At the SCAN+rVV10 level, rhombohedral TaTe$_2$H [R3m, rhombohedral] shows a unit-cell volume (hexagonal axes) of 245.5 Å³, a number of atoms in the cell of 12 and a volume per atom of 20.46 Å³.
At the PET-OMat-S (machine-learned potential) level, rhombohedral GaAl$_4$N$_2$As$_3$ [R3m, rhombohedral] shows a unit-cell volume (hexagonal axes, 30 atoms) of 543.5 Å³.
At the DFT-r2SCAN level, monoclinic ZrWO$_4$ [Pc, monoclinic] shows a unit-cell volume (12 atoms) of 132.6 Å³.
According to DFT-r2SCAN, monoclinic Na$_6$TeO$_6$ [P2$_1$/c, monoclinic] has a unit-cell volume (26 atoms) of 311.0 Å³ and a volume per atom of 11.96 Å³.